cubic K$_{3}$VO$_{4}$ (P2$_{1}$3); r2SCAN+U; magnetization M: 0.00 Bohr magnetons per atom
monoclinic Al$_{2}$AmCl$_{8}$ (P2/c); r2SCAN+rVV10; magnetization M: 0.64 Bohr magnetons per atom
rhombohedral MnVF$_{6}$ (R$\bar{3}$); MVS; magnetization M: 0.75 Bohr magnetons per atom
orthorhombic TiMo (Cmmm); r²SCAN; magnetization M: 0.21 Bohr magnetons per atom
orthorhombic CrCoIr$_{2}$ (Amm2); r²SCAN; magnetization M: 0.06 Bohr magnetons per atom
monoclinic SrCa$_{7}$Mn$_{5}$Ti$_{3}$O$_{24}$ (Cm); r2SCAN+U; magnetization M: 0.07 Bohr magnetons per atom
monoclinic Li$_{2}$CrOF$_{5}$ (Cm), on the lattice of Li2MoOF5; AM05; magnetization M: 0.11 Bohr magnetons per atom
monoclinic copper ruthenium fluoride Cu₃RuF₈ (C2); r²SCAN; magnetization M: 0.25 Bohr magnetons per atom
monoclinic MnCrF$_{4}$ (P2$_{1}$/c); r2SCAN+U; magnetization M: 0.00 Bohr magnetons per atom
MnMo7 (P4/mmm), +1.6% biaxial strain in the (100) plane; LDA; magnetization M: 0.08 Bohr magnetons per atom
tetragonal Ag$_{4}$Ni$_{4}$Bi (I4/mmm), on the lattice of Ag4Cd4Bi; r²SCAN; magnetization M: 0.33 Bohr magnetons per atom
rhombohedral MnSO$_{3}$ (R$\bar{3}$); r2SCAN+U; magnetization M: 0.00 Bohr magnetons per atom
ScMnPb (P63/mmc); PBEsol; magnetization M: 0.88 Bohr magnetons per atom
orthorhombic Ba$_{6}$Cu$_{2}$Al (Immm); r²SCAN; magnetization M: 0.01 Bohr magnetons per atom
monoclinic Ba$_{2}$SrNbO$_{6}$ (C2/m); r²SCAN; magnetization M: 0.10 Bohr magnetons per atom
hexagonal TbMn$_{6}$Sn$_{4}$Ge$_{2}$ (P6/mmm); r²SCAN (remark: 4f moments left out); magnetization M: 0.00 Bohr magnetons per atom